Q: What does r²SCAN+U give for CuNi2Mn3(PO4)6 (space group P1, no. 1)?
A: The net magnetic moment is 0.22 μB per atom.